- Rb5Fe2MnO6 (I-42d, No. 122): PBE+U volume of the unit cell (Z = 4) 1177 Å³
- Pt10PdAu (C2/m, No. 12): r2SCAN conventional cell volume (24 atoms) 370.0 Å³